According to r²SCAN+rVV10, Mn9C2N4 in P42/mnm has a current spin polarization along the optimal direction of 18 %. According to r²SCAN+U, K2NiF4-type Sr2VO4 (remark: not an altermagnet) has a current spin polarization along the optimal direction of 0.00 %, a maximum altermagnetic spin splitting of 0.00 eV and an average altermagnetic (AM) splitting of opposite-spin bands of 0.000 eV.